Simulation summary

Crystal  Symmetry  Case  experiment  Method  Remark  Result
C$_{19}$H$_{13}$Br$_2$N$_3$O$_2$  #15  -  -  r2SCAN+rVV10  -  m$_e$* 10.00 m₀
Ba$_2$Mg$_5$In$_3$  #72  -  -  r²SCAN  -  ΔH$_f$ -0.3 eV atom⁻¹
PtZnSn  Pnma  -  -  r²SCAN  -  optical dielectric constant (real part, 633 nm) -14; ε$_2$ at 633 nm 8.0
Rb$_2$Li$_2$SiO$_4$  #2  Mg substituting for Li (MgLi), site 2i at 0.43 0.19 0.44  -  DD-RSH-CAM  further charges may be stable  donor level (0/+) above E$_v$ 6.98 eV; donor ionization energy (0/+) 1.25 eV; acceptor ionization energy (-/0) 7.72 eV; acceptor level (-/0) below E$_c$ 0.52 eV
Zr$_2$ON$_2$  #1  Tb substituting for Zr (TbZr), site 1a at 0.79 0.32 0.04, in the growth that favours it most  -  r2SCAN with HSE06 band edges  further charges may be stable  energy of formation for net charge 0 with the electron chemical potential at the VBM 2.74 eV; energy of formation for net charge -1 with the electron chemical potential at the VBM 2.87 eV
CsHgBr$_3$ (310) surface  #221  -  -  r2SCAN+rVV10  -  surface energy 0.2 J/m^2
In$_3$CrF$_6$  #148  -  -  r2SCAN+U  -  mean In Bader volume 24.7 Å³; mean Cr Bader volume 7.5 Å³; mean F Bader volume 13.8 Å³
YFe4Ge2  Pnnm  no spin  -  r²SCAN  -  ΔH$_f$ 0.1 eV atom⁻¹
YAgW2O8  C2/m  -  -  r2SCAN+rVV10  -  crystal density 7.65 g/cm3; signed distance to the hull of all other phases (positive above) -40 meV per atom; atomization energy per atom 6.43 eV atom⁻¹
Ti$_2$SiO$_6$  #162  -  -  PBEsol+U  -  calculated minimum direct energy gap 2.362 eV
Ag$_3$Se$_2$  #12  -  -  r²SCAN  -  interband contribution to ε$_2$ at 0.5 eV 44; interband contribution to ε$_2$ at 0.75 eV 29; interband contribution to ε$_2$ at 1 eV 11; interband contribution to ε$_2$ at 1.25 eV 6.2; interband contribution to ε$_2$ at 1.5 eV 5.7; interband contribution to ε$_2$ at 2 eV 7.0
In$_2$Ge$_2$O$_7$  #227  F substituting for O (FO), site 48f at 0.42 0.12 0.12  -  r2SCAN with HSE06 band edges  further charges may be stable  donor level (0/+) above E$_v$ 3.08 eV; donor ionization energy (0/+) 0.01 eV
Sc$_3$Mn$_2$RuGe$_3$  #38  -  -  r²SCAN  -  maximum sphere-projected spin moment 3.58 μB; E(best non-AM order) − E(best AM order) -32 meV per magnetic atom
WRh$_5$  #65  -  -  r²SCAN  -  volume-specific absorption cross-section σ$_{abs}$/V of a small sphere in H₂O (400–700 nm) 6.8 μm²/μm³; volume-specific absorption cross-section σ$_{abs}$/V of a small sphere in H₂O (700–1350 nm) 2.2 μm²/μm³
SrBiVO$_5$  #2  electrons as charge carriers  -  HSE06 + spin-orbit coupling  -  Seebeck coefficient S at T = 600 K and doping concentration 1e+18 cm⁻³ -739 uV/K; Seebeck coefficient S at T = 600 K and doping concentration 1e+19 cm⁻³ -540 uV/K; Seebeck coefficient S at T = 600 K and doping concentration 1e+20 cm⁻³ -342 uV/K; Seebeck coefficient S at T = 600 K and doping concentration 1e+21 cm⁻³ -147 uV/K
Cs2UF6  P-3m1  -  -  r2SCAN+U shifted to the HSE06 gap  -  n$_∞$ 1.53; electronic contribution to the dielectric constant 2.34; index of refraction n for 589 nm light 1.54; Δn(λ → ∞) 0.022; birefringence at 589 nm 0.023; Abbe number V$_d$ 72
Pd$_2$SnGe  #11  -  -  r²SCAN  -  reflectance (λ = 450 nm) 54 %; reflectance (λ = 550 nm) 58 %; reflectance (λ = 633 nm) 59 %; reflectance (λ = 650 nm) 59 %
a-Al$_2$O$_3$-TiO$_2$-ZrO$_2$-Bi$_2$O$_3$ (37.4 mol% TiO$_2$, 18.7 mol% ZrO$_2$ and 6.5 mol% Bi$_2$O$_3$, balance Al$_2$O$_3$)  -  -  -  r2SCAN+rVV10  a learned potential made the glass  volumetric mass density 4.43 g/cm3
NaAlH4  I41/a  -  -  r²SCAN  -  Al NQCC (absolute value) 3.32 MHz; highest pure quadrupole resonance frequency of aluminum 0.997 MHz; EFG V$_{zz}$ (H) 0.94 ×10²¹ V/m²; electric field gradient asymmetry η at the hydrogen nucleus 0.13; H NQCC (absolute value) 0.065 MHz; highest pure quadrupole resonance frequency of hydrogen 0.051 MHz
AgZn$_2$InS$_4$  #31  temperature: 900, bands: hse06, carriers: holes, doping: 19  -  perturbation theory (r2SCAN)  -  AMSET input high-frequency relative permittivity 5.9
Rb$_4$I$_2$BrCl  #10  -  -  r2SCAN + spin-orbit coupling  -  magnitude of the valence-band spin splitting 0.00 meV; k-linear spin-splitting coefficient of the valence band 0.00 eV Å; spin-splitting energy ΔE (CB) 0.00 meV; conduction band spin splitting parameter α$_c$ 0.00 eV Å
CaLaRh4  F-43m  -  -  r²SCAN  -  D(E$_F$) 0.72 per eV per atom
Sc$_4$Ta$_3$C$_7$  #166  -  -  r²SCAN  -  modulus of rigidity 165 GPa; Young's modulus of elasticity 399 GPa
trigonal Se  #152  at 2 GPa  Se (P3121) at ambient pressure: thermal conductivity = 0.0137 W/(cm K), or 1.37 W/(m K) (in the basal plane, 273.2 K); Se (gray, P3121) at ambient pressure: thermal conductivity = 4.52 W/(m K) (along c, 300 K); Se (hexagonal, P3121) at ambient pressure: thermal conductivity = 2.04 W/(m K) (298 K)  rev-vdW-DF2  -  minimum optical phonon frequency ω$_{min}$ at the Γ point (imaginary modes negative) 134.5 cm⁻¹; isotropic average of the lattice thermal conductivity tensor at 300 K 4.167 W/(m·K); in-plane (⊥ c) lattice thermal conductivity at 300 K 3.033 W/(m·K); lattice thermal conductivity parallel to c (300 K) 6.436 W/(m·K); average κ$_L$ at 300 K (isotopically pure) 4.288 W/(m·K)
amorphous Ge7Se93  -  -  -  r²SCAN  a learned potential made the glass  static k value 7.906
Sb substituting for Si at the Er$_3$Si$_5$(11$\bar{2}$1)/Si(001) interface  -  0.42×10¹⁴ per cm²  -  r²SCAN  a nearly equal site gives another shift; the reference site may not be converged; an idealized interface; this method failed its lab check  segregation energy relative to bulk silicon -1.25 eV; interfacial segregation energy relative to bulk Er$_3$Si$_5$ -0.70 eV
RbAgPbF6  P312  -  -  PBEsol  -  volume 21 Å3/atom
Cu2MgSiTeSe3  Cm  -  -  r²SCAN  signs depend on the cell's orientation  electro-optic coefficient r$_{51}$ -2.84 pm/V; electro-optic coefficient r$_{13}$ -2.43 pm/V; electro-optic coefficient r$_{42}$ 1.46 pm/V; electro-optic coefficient r$_{23}$ 1.27 pm/V; electro-optic coefficient r$_{53}$ -1.12 pm/V; electro-optic coefficient r$_{31}$ -0.95 pm/V
Ta4Nb  R-3m  -  -  HSE06  -  ΔH$_f$ 0.0 eV atom⁻¹
AgAlSe$_2$(110)/CaO(100) stack  -  -  -  r2SCAN+rVV10  -  work per unit area to separate the interface into two free surfaces 0.591 J/m^2; shortest nearest-neighbor distance across the interface 1.75 angstrom; interface dipole barrier 1.70 eV
GaAl$_2$B$_2$P$_5$  #44  -  -  PET-OMAD-S (machine-learned potential)  -  minimum optical phonon frequency ω$_{min}$ at the Γ point (imaginary modes negative) 88.49 cm⁻¹; isotropic average of the lattice thermal conductivity tensor at 300 K 31.91 W/(m·K); average κ$_L$ at 300 K (isotopically pure) 32.84 W/(m·K)
Ni$_2$HfGe  #63  -  -  r²SCAN  -  modulus of rigidity 72.1 GPa; Young's modulus of elasticity 191 GPa; Poisson's coefficient ν 0.32; crystal density 10.9 g/cm3; bulk modulus 179 GPa; A^U 1.1